* SrPdH6 [R-3m]: rSCAN (remark: doubtful: the cell isn't fully relaxed) unit cell volume (hexagonal axes) 248.0 Å³, number of atoms in the cell 24
* CrCu5 [Cmmm]: DFT-r2SCAN (remark: not the ground state) unit cell volume (Z = 2) 145.3 Å³
* ordered Na0.25Li0.75Cl [Pm-3m]: PET-OMat-S (machine-learned potential) unit cell volume 150.4 Å³, number of atoms in the cell 8
* In4GaP3As2 [Cm]: PET-MAD-S 1.6 (machine-learned potential) unit cell volume 512.6 Å³, number of formula units Z 2